{"compound": "Sc2Fe3Ir", "space_group": "R-3m", "method": "r²SCAN", "unit cell volume (hexagonal axes) [Å³]": 274.9, "number of atoms in the cell": 18, "volume per atom [Å³]": 15.27}
{"compound": "Ti2Sn", "space_group": "P63/mmc", "method": "GGA-PBEsol", "unit cell volume (6 atoms) [Å³]": 106.1}
{"compound": "ScGaN2", "space_group": "P-4m2", "method": "PET-OMat-S (machine-learned potential)", "cell volume V [Å³]": 52.91, "number of formula units Z": 1}
{"compound": "Y₂VAsO₈", "space_group": "I4̄m2", "method": "PET-OMAD-S (machine-learned potential)", "cell volume V (24 atoms) [Å³]": 316.0}
{"compound": "Hf₆Ga₃Ge₆SiTe₂", "space_group": "Imm2", "method": "r2SCAN+rVV10", "unit cell volume [Å³]": 668.2, "number of atoms in the cell": 36}
{"compound": "4H-ZnS", "space_group": "P6₃mc", "method": "Stillinger-Weber (force field)", "volume of the conventional unit cell (Z = 4) [Å³]": 157.9, "volume per atom [Å³]": 19.74}
{"compound": "C₆H₉TlF₃NO", "space_group": "P2₁/c", "method": "vdW-DF-C09", "unit cell volume [Å³]": 795.2, "number of atoms in the cell": 84}
{"compound": "Mg₂HfAs", "space_group": "Pmm2", "method": "r2SCAN+rVV10", "unit cell volume [Å³]": 1679, "number of atoms in the cell": 80, "volume per atom [Å³]": 20.99}
{"compound": "LaPt₂ZnAg", "space_group": "F222", "method": "optPBE-vdW", "cell volume [Å³]": 416.1, "number of atoms in the cell": 20, "volume per atom [Å³]": 20.80}
{"compound": "Mg₃ZnO₄", "space_group": "I4/mmm", "method": "r²SCAN", "unit cell volume [Å³]": 149.9, "number of atoms in the cell": 16}
{"compound": "KH₂PO₃Te", "space_group": "Cm", "method": "SevenNet-l3i5+D3(BJ) (machine-learned potential)", "conventional cell volume (Z = 2) [Å³]": 258.9}
{"compound": "ZrTiV₂N₄", "space_group": "P2/m", "method": "LDA", "remark": "doubtful", "unit-cell volume (8 atoms) [Å³]": 74.91}
{"compound": "Ni₃As₂O₈", "space_group": "P1̄", "method": "GGA-PBEsol", "unit-cell volume (13 atoms) [Å³]": 150.4}
{"compound": "KTlRe₂O₈", "space_group": "P1̄", "method": "r²SCAN", "unit cell volume [Å³]": 422.9, "number of formula units Z": 2, "volume per atom [Å³]": 17.62}
{"compound": "Nb₂CSi", "space_group": "R3̄m", "method": "r²SCAN", "unit-cell volume (hexagonal axes) [Å³]": 170.3, "number of atoms in the cell": 12, "volume per atom [Å³]": 14.19}
{"compound": "MgZnO₂", "space_group": "P4/mmm", "method": "PBE+D3", "unit-cell volume [Å³]": 38.68, "number of atoms in the cell": 4}
{"compound": "Cr2O3", "space_group": "R-3c", "method": "rigid-ion Morse (force field)", "unit-cell volume (hexagonal axes) [Å³]": 294.6, "number of atoms in the cell": 30}
{"compound": "In3AlN2P2", "space_group": "Amm2", "method": "HISS", "unit cell volume [Å³]": 292.9, "number of atoms in the cell": 16}
{"compound": "CoRhPtAl4", "space_group": "C2/m", "method": "GGA-PBEsol", "cell volume (28 atoms) [Å³]": 393.8, "volume per atom [Å³]": 14.06}
{"compound": "Pb₃ZrTi₂O₉", "space_group": "Pmm2", "method": "LDA", "volume of the conventional unit cell [Å³]": 193.2, "number of formula units Z": 1}
{"compound": "Ga₄Sb₂O₉", "space_group": "Pbam", "method": "r²SCAN", "unit cell volume [Å³]": 383.7, "number of formula units Z": 2}
{"compound": "TiIr₆Rh", "space_group": "Fm3̄m", "method": "MS-B86bl", "unit cell volume [Å³]": 447.4, "number of formula units Z": 4}
{"compound": "NaBiSe₂", "space_group": "R3̄m", "method": "r2SCANh", "volume of the conventional unit cell (hexagonal axes, 12 atoms) [Å³]": 321.2}
{"compound": "Th2Ni2InBi", "space_group": "R3m", "method": "r²SCAN", "volume of the unit cell (hexagonal axes) [Å³]": 434.3, "number of atoms in the cell": 18, "volume per atom [Å³]": 24.13}